First-principles data

With r2SCAN, we obtain for CuMoO4-III (space group P-1) (at 300 K) a median group velocity of heat-carrying phonons along the direction of highest thermal conductivity of 2.5 km/s and a median lifetime of phonons carrying heat along the best-conducting direction of 8.8 ps. With r2SCAN, we obtain for GeMg6O8 (space group Fm-3m, no. 225) an E_hull of 11 meV/atom, an atomization energy per atom of 5.23 eV atom⁻¹ and a density of 3.90 g cm⁻³. Calculations on the (210) facet of GaSn7 (space group P-43m, no. 215) with r2SCAN yield an E_vac − EF of 4.4 eV. Calculations on CuSn3Sr (space group I4mm, no. 107) with r2SCAN yield a σ_abs/V for a small spherical nanoparticle in water at λ = 400–700 nm of 12 μm²/μm³ and a σ_abs/V for a small spherical nanoparticle in water at λ = 700–1350 nm of 4.0 μm²/μm³. With r²SCAN+rVV10, we obtain for the cubic Cu3TaS4(100)/tetragonal BaWO4(001) interface a minimum interfacial distance of 2.00 Å. Calculations on electrons in Ag2Ti4O9 (space group C2/m) with r²SCAN+SOC yield a maximum PF/τ at 300 K of 6.0 ×10¹⁰ W/(m K² s), a maximum PF/τ at 600 K of 7.4 ×10¹⁰ W/(m K² s) and a maximum PF/τ at 900 K of 8.1 ×10¹⁰ W/(m K² s). With r2SCAN, we obtain for Al2O6Sr3 (space group I4/mmm, no. 139) (at 300 K) a 50% thermal conductivity accumulation frequency at 100 nm grain size of 122 1/cm and a 90% thermal conductivity accumulation frequency at 100 nm grain size of 438 1/cm. Calculations on CrHoO4 (space group I4122, no. 98) with HSE06 (remark: 4f moments left out) yield a magnitude of the largest Cr magnetic moment within atomic spheres of 0.79 μB. Calculations on GeN2SSi (space group P-1, no. 2) with r²SCAN+rVV10 yield a calculated energy gap of 2.0 eV. Calculations on the (001) facet of Ag3MgZn4 (space group Immm, no. 71) (top layer a half-occupied layer of Zn, then AgZn) with r2SCAN yield a mean in-plane tensile surface stress of -2.3 N/m. Calculations on a substitutionally disordered alloy of PbHf0.25Zr0.75O3 (space group Pbam, no. 55) with HSE06 yield a calculated Eg (with SOC) of 3.55 eV and a calculated Eg bowing factor of -0.01 eV. Calculations on N6Si2Sr5 (space group C2/c, no. 15) with HSE06 yield a calculated energy gap of 2.5 eV. Calculations on Vac_V in α-Mg2O7V2 (space group P21/c, no. 14) (site 4e at 0.36 0.74 0.03) with r²SCAN with HSE06 band edges (remark: further charges may be stable) yield an unpaired-spin count for q = +2 of 1, an unpaired-spin count for q = +1 of 0.00, an unpaired-spin count for q = 0 of 1, an unpaired-spin count for q = -1 of 0.00, an unpaired-spin count for q = -3 of 0.00 and an unpaired-spin count for q = -5 of 0.00. Calculations on NaLiSnSe2 (space group C2/m) with HSE06 yield a calculated energy gap of 1.8 eV. With HSE06+SOC, we obtain for holes in ordered Mg0.5Cd0.5Se (space group R3m, no. 160) a maximum PF/τ at 300 K of 6.4 ×10¹⁰ W/(m K² s), a maximum PF/τ at 600 K of 18 ×10¹⁰ W/(m K² s) and a maximum PF/τ at 900 K of 36 ×10¹⁰ W/(m K² s). Calculations on BiLaRb2Se4 (space group P2/m, no. 10) (at 1 GPa) with PBEsol (remark: doubtful) yield an effective mass of electrons of 0.32 mₑ.